DFT results

RuIr3 (Imm2) by r²SCAN+SOC (remark: doubtful: it includes the strain energy of another functional's geometry) => alloy formation energy referenced to the P63/mmc phases of ruthenium and iridium -57.35 meV atom⁻¹